Formula & Symmetry & Functional & Result \\
\hline
AuCaP & P6$_3$/mmc & PET-OMAD-S (machine-learned potential) & cell volume V 121.4 Å³; number of formula units Z 2 \\
PtHf$_3$S$_4$Te$_4$ & R3m & MACE-MPA-0 (machine-learned potential) & cell volume V (hexagonal axes) 968.1 Å³; number of formula units Z 3; volume per atom 26.89 Å³ \\
Mo$_4$Ru$_2$Nb$_3$ & P-3m1 & MACE-MPA-0 (machine-learned potential) & cell volume V 144.9 Å³; number of formula units Z 1 \\
Li2CuTeS3I & Cm & PET-OMat-S (machine-learned potential) & cell volume V (16 atoms) 384.8 Å³ \\
Ag$_2$CuHf & P2$_1$/m & r²SCAN & cell volume V (64 atoms) 1091 Å³ \\
Sc$_2$YLa$_3$Se$_3$S$_3$ & Cm & PET-OMAD-S (machine-learned potential) & cell volume V (24 atoms) 541.2 Å³; volume per atom 22.55 Å³ \\
AlMn$_3$ & Pm-3m & r²SCAN & cell volume V 56.08 Å³; number of formula units Z 1 \\
Na$_2$K$_2$PoTe & P4/nmm & LDA & cell volume V (12 atoms) 397.8 Å³ \\
VGeSi & I4mm & PET-OMat-S (machine-learned potential) & cell volume V (6 atoms) 83.24 Å³; volume per atom 13.87 Å³ \\
UNaO$_3$Cl & P2$_1$/m & r2SCAN+rVV10 & cell volume V 213.2 Å³; number of atoms in the cell 12; volume per atom 17.77 Å³ \\
Cs2Sr2PAs & P4mm & PET-OMat-S (machine-learned potential) & cell volume V 246.3 Å³; number of formula units Z 1 \\
TiCl2 & P-3m1 & LDA & cell volume V (3 atoms) 53.50 Å³ \\